Computed values

When Pt9Zn2Sn (#123) is calculated with r2SCAN meta-GGA, the N(EF) with SOC is 0.76 per eV per atom.